Computed values

Formula	System	Method	Remark	ΔΦBn (doped − undoped) [eV]
oxygen interstitial at the CoSi2(110)/Si(110) interface	impurity sheet density 0.8×10¹⁴ cm⁻²	r²SCAN	an idealized interface; this method failed its lab check	-0.01
O dopant on the interfacial As site of the TiN(001)/In0.5Ga0.5As(001) contact	impurity sheet density 1.44×10¹⁴ cm⁻²	HSE06	the Fermi level reaches a band edge; a coarse k-mesh; an idealized interface; the same calculation in r2SCAN failed its lab check on Si and Ge	-0.23
Al substituting for Si at the TiSi(001)/Si(111) interface	impurity sheet density 0.49×10¹⁴ cm⁻²	r²SCAN	a nearly equal site gives another shift; an idealized interface; this method failed its lab check	0.10
gallium replacing silicon at the interface between NiSi(001) and Si(001)	impurity sheet density 1.12×10¹⁴ cm⁻²	HSE06	an idealized interface; the same calculation in r2SCAN failed its lab check	-0.07